First-principles data

| Crystal | Space group | Method | Result |
|---|---|---|---|
| SnSi2Ge3 | I-4m2 | PBE | unit cell volume (12 atoms) 293.1 Å³ |
| FePt8 | #139 | PBEsol | unit cell volume (18 atoms) 264.6 Å³ |
| Cd5ZnSSe5 | #146 | PBEsol | unit cell volume (hexagonal axes) 953.8 Å³; number of formula units Z 3 |
| ScSe4 | P4/mcc | r2SCAN | unit cell volume (10 atoms) 242.5 Å³; volume per atom 24.25 Å³ |
| Cs2TiP2 | #72 | r2SCAN | unit cell volume (20 atoms) 708.2 Å³; volume per atom 35.41 Å³ |
| AlIn3Sb3N | #160 | MACE-MPA-0 (machine-learned potential) | unit cell volume (hexagonal axes) 671.9 Å³; number of formula units Z 3 |
| BaTi2Se5 | #11 | r2SCAN | unit cell volume 838.4 Å³; number of formula units Z 4 |
| Mg6O5Se | #12 | HSE06 | unit cell volume 267.7 Å³; number of atoms in the cell 24; volume per atom 11.15 Å³ |